First-principles data

Compound & Symmetry & Functional & Result \\
\hline
hexagonal ScGaAl & P-6m2, No. 187 & r2SCAN & states at the Fermi level per eV per atom of its element (Sc 3d) 0.68; states at the Fermi level per eV per atom of its element (Ga 4s) 0.020; states at the Fermi level per eV per atom of its element (Ga 4p) 0.18; states at the Fermi level per eV per atom of its element (Al 3p) 0.17 \\
orthorhombic Y2AgSi & Amm2, No. 38 & r2SCAN & states at the Fermi level per eV per atom of its element (Y 4d) 0.74; states at the Fermi level per eV per atom of its element (Ag 4d) 0.058; states at the Fermi level per eV per atom of its element (Si 3p) 0.12 \\
Zr10Bi3Sb3 & P-62m & r2SCAN & states at the Fermi level per eV per atom of its element (Zr 4d) 1.10; states at the Fermi level per eV per atom of its element (Bi 6s) 0.028; states at the Fermi level per eV per atom of its element (Bi 6p) 0.11; states at the Fermi level per eV per atom of its element (Sb 5s) 0.012; states at the Fermi level per eV per atom of its element (Sb 5p) 0.10 \\
trigonal La2Ni4GaSi & P-3m1, No. 164 & r2SCAN & states at the Fermi level per eV per atom of its element (La 5d) 0.76; states at the Fermi level per eV per atom of its element (La 4f) 0.084; states at the Fermi level per eV per atom of its element (Ni 3d) 0.56; states at the Fermi level per eV per atom of its element (Ga 4s) 0.031; states at the Fermi level per eV per atom of its element (Ga 4p) 0.65; states at the Fermi level per eV per atom of its element (Si 3p) 0.48 \\
hexagonal Zr3NiPt2Zn3 & P-62m, No. 189 & r2SCAN & states at the Fermi level per eV per atom of its element (Zr 4d) 0.99; states at the Fermi level per eV per atom of its element (Ni 3d) 0.44; states at the Fermi level per eV per atom of its element (Pt 5d) 0.16; states at the Fermi level per eV per atom of its element (Zn 3d) 0.013 \\
Sc6Ru5Au & Immm & r2SCAN & states at the Fermi level per eV per atom of its element (Sc 3d) 0.45; states at the Fermi level per eV per atom of its element (Ru 4d) 0.38; states at the Fermi level per eV per atom of its element (Au 5d) 0.076 \\
BaP5 & P21/m & r²SCAN+rVV10 & states at the Fermi level per eV per atom of its element (Ba 5d) 0.18; states at the Fermi level per eV per atom of its element (P 3p) 0.33 \\
monoclinic Hf4Mn3Rh & P2/m, No. 10 & r2SCAN & states at the Fermi level per eV per atom of its element (Hf 5d) 0.73; states at the Fermi level per eV per atom of its element (Mn 3d) 0.56; states at the Fermi level per eV per atom of its element (Rh 4d) 0.46 \\
monoclinic W3Mo9Ge4 & Pm, No. 6 & r2SCAN & states at the Fermi level per eV per atom of its element (W 5d) 0.48; states at the Fermi level per eV per atom of its element (Mo 4d) 0.57; states at the Fermi level per eV per atom of its element (Ge 4s) 0.009; states at the Fermi level per eV per atom of its element (Ge 4p) 0.10 \\
anti-ThCr2Si2-type Er2BiO2 & I4/mmm & r2SCAN & states at the Fermi level per eV per atom of its element (Er 5d) 0.051; states at the Fermi level per eV per atom of its element (Bi 6s) 0.015; states at the Fermi level per eV per atom of its element (Bi 6p) 0.39; states at the Fermi level per eV per atom of its element (O 2p) 0.009 \\
Ba3Au4Al4 & Cmcm & r2SCAN & states at the Fermi level per eV per atom of its element (Ba 5d) 0.58; states at the Fermi level per eV per atom of its element (Au 5d) 0.063; states at the Fermi level per eV per atom of its element (Al 3p) 0.49 \\
trigonal YNb3Fe8 & P3m1, No. 156 & r2SCAN & states at the Fermi level per eV per atom of its element (Y 4d) 0.29; states at the Fermi level per eV per atom of its element (Nb 4d) 1.28; states at the Fermi level per eV per atom of its element (Fe 3d) 0.51 \\